Simulation summary

- monoclinic La₂PdIn₂ (C2/m, no. 12): r²SCAN occupation n_5s per In atom 1.2, centre of gravity of the occupied In 5s states with respect to the Fermi energy -5.47 eV, occupation n_5p per In atom 2.1, centre of gravity of the occupied In 5p states with respect to the Fermi energy -1.63 eV
- cubic Ca₂Os₂O₇ (Fd3̄m, no. 227): r²SCAN occupation n_5d per Os atom 5.3, barycentre of the filled part of the Os 5d band referenced to the valence band edge Ev -4.63 eV, occupation n_2p per O atom 5.0, barycentre of the filled part of the O 2p band referenced to the valence band edge Ev -3.88 eV
- cubic Sr₃Ir₄Ga₄ (I4̄3m, no. 217): r²SCAN occupation n_5d per Ir atom 8.2, centre of gravity of the occupied Ir 5d states with respect to the Fermi energy -2.57 eV, occupation n_4s per Ga atom 1.4, centre of gravity of the occupied Ga 4s states with respect to the Fermi energy -6.60 eV, occupation n_4p per Ga atom 2.4, centre of gravity of the occupied Ga 4p states with respect to the Fermi energy -2.67 eV
- TaNi7P2 (I4/mmm): r²SCAN occupation n_5d per Ta atom 4.1, centre of gravity of the occupied Ta 5d states with respect to the Fermi energy -3.84 eV, occupation n_3d per Ni atom 8.8, centre of gravity of the occupied Ni 3d states with respect to the Fermi energy -2.72 eV, occupation n_3p per P atom 3.9, centre of gravity of the occupied P 3p states with respect to the Fermi energy -5.88 eV
- tetragonal La₂CuAuAl₆ (P4mm, no. 99): r²SCAN occupation n_5d per La atom 2.3, centre of gravity of the occupied La 5d states with respect to the Fermi energy -2.13 eV, occupation n_4f per La atom 0.1, centre of gravity of the occupied La 4f states with respect to the Fermi energy -1.63 eV, occupation n_3d per Cu atom 9.7, centre of gravity of the occupied Cu 3d states with respect to the Fermi energy -3.57 eV
- monoclinic Sr₆Bi₂AsN (P2₁/c, no. 14): r2SCAN+rVV10 occupation n_4p per As atom 5.0, barycentre of the filled part of the As 4p band referenced to the valence band edge Ev -1.02 eV, occupation n_2p per N atom 4.9, barycentre of the filled part of the N 2p band referenced to the valence band edge Ev -1.26 eV
- monoclinic Sc₃CSe₂ (C2/m, no. 12): r²SCAN occupation n_3d per Sc atom 1.8, centre of gravity of the occupied Sc 3d states with respect to the Fermi energy -3.40 eV, occupation n_2p per C atom 3.6, centre of gravity of the occupied C 2p states with respect to the Fermi energy -2.62 eV, occupation n_4p per Se atom 4.8, centre of gravity of the occupied Se 4p states with respect to the Fermi energy -4.64 eV
- orthorhombic Ti₃Si (Pmmn, no. 59): r²SCAN occupation n_3d per Ti atom 3.0, centre of gravity of the occupied Ti 3d states with respect to the Fermi energy -1.52 eV, occupation n_3p per Si atom 3.2, centre of gravity of the occupied Si 3p states with respect to the Fermi energy -3.41 eV